Computed values

We ran r2SCAN meta-GGA on MnNiRhSn in I4̄m2 and found that its interband ε2 (3 eV) is 10 and its interband ε2 (5 eV) is 7.9. We ran r2SCAN with spin–orbit coupling on holes in Ga2SiSe in I-42d and found that its Seebeck coefficient at 900 K (doping 1e+18 per cm³) is 707 μV/K, its Seebeck coefficient at 900 K (doping 1e+19 per cm³) is 513 μV/K, its Seebeck coefficient at 900 K (doping 1e+20 per cm³) is 319 μV/K and its Seebeck coefficient at 900 K (doping 1e+21 per cm³) is 143 μV/K. We ran PBEsol+D3 on Cd₂AsI in I4̄2d and found that its volume is 31 Å³ per atom. When TlZnInI2Br4 in C2 is calculated with GGA-PBEsol, the hole mass (harmonic mean over directions) is 0.696 m_e, the shear modulus (Hill average) is 6.31 GPa, the Young's modulus (Hill average) is 16.98 GPa, the Poisson's ratio (Hill average) is 0.346 and the longitudinal speed of sound in a polycrystal is 2.272 km/s. We ran r2SCAN meta-GGA on SrRh₂Ge in Cmcm and found that its wavelength (dip in reflectance) is 470 nm and its reflectance (dip in reflectance) is 43 %. When Ca₃Mg₇Cu₄ in C2/m is calculated with r2SCAN meta-GGA, the electrons per atom (filled shells, Cu 3d) is 9.9 and the band centre from the Fermi level (filled shells, Cu 3d) is -3.02 eV. When Zr₂Ru in I4/mmm is calculated with r2SCAN meta-GGA, the states at the Fermi level is 0.91 per eV per atom. When V on Ag's site in RbAg3S2 in C2/m (site 4i at 0.4 0 0.35) is calculated with r2SCAN with HSE06 band edges (remark: further charges may be stable), the transition level above valence band (+3/+2) is 0.03 eV and the transition level below conduction band (+3/+2) is 1.11 eV. When AgSbF₇ in Pnma is calculated with r2SCAN meta-GGA, the mean Bader basin volume (Ag) is 14.8 Å³, the mean Bader basin volume (Sb) is 8.2 Å³ and the mean Bader basin volume (F) is 15.9 Å³. When Li₃N in P6/mmm is calculated with r2SCAN shifted to the HSE06 gap, the refractive index at long wavelengths is 2.18, the electronic permittivity is 4.74, the refractive index at 589 nm is 2.46, the birefringence at long wavelengths is 0.039, the birefringence at 589 nm is 0.095 and the onset of direct absorption at 1 per μm is 2.25 eV. Experiment gives Li3N (P6/mmm) a refractive index of 2.12 (at 589 nm, only one index listed). We ran r2SCAN meta-GGA on Sr₃In₃Al₂ in Cmcm and found that its interband ε2 (3 eV) is 13 and its interband ε2 (5 eV) is 3.9. When K4PdPu3O12 in Im-3m is calculated with r2SCAN+U, the magnetisation is 0.31 T.